Computed values

crystal, space group, case, method, maximum first-shell H–neighbour separation r_max [angstrom], volume change [%]
C₃H₃IO₂, "Cmce, no. 64", at 1.5 GPa, r2SCAN+D3(BJ), 1.083, -9.710